## HfPdZn11 (space group C2/m)
DFT (r2SCAN) results
calculated band gap with spin-orbit coupling: 0.00 eV

## FrH4N2O2P (space group P43212)
DFT (r2SCAN) results
energy above hull: 0.0 meV/atom
density: 4.16 g/cm³
formation energy with spin-orbit coupling: -1.135 eV/atom

## C7H7N2O8Pr (space group P-1)
r2SCAN+rVV10 results
elastic constant (C45): -7.1 GPa
elastic constant (C46): 0.6 GPa
elastic constant (C56): -7.4 GPa

## Mo2S3 (space group P21/m)
DFT-PBE results
formation energy: -0.71 eV per atom
observed: formation enthalpy = -0.885 eV/atom (298 K)

## La4As2PTe (space group P2/m)
r2SCAN+rVV10 results
calculated band gap: 0.00 eV

## ReO3-type scandium fluoride (110) on top of hexagonal InGaO3(11-20)
r2SCAN+rVV10 results
work of separation: 1.22 J/m²
shortest distance across: 1.85 Å
interface dipole: 3.03 eV

## MoNi2 (space group I4/mmm), (001) facet, t_film = 5.4 Å
DFT (r2SCAN) results
density of states within about 0.2 eV of the Fermi level: 0.921 states/eV per atom

## Ge3SeTe2 (space group P3m1)
r2SCAN and r2SCAN+rVV10 results
remark: signs depend on the cell's orientation
Pockels coefficient (r51): 30.7 pm/V
Pockels coefficient (r22): -13.8 pm/V
Pockels coefficient (r13): 7.59 pm/V
Pockels coefficient (r33): 6.32 pm/V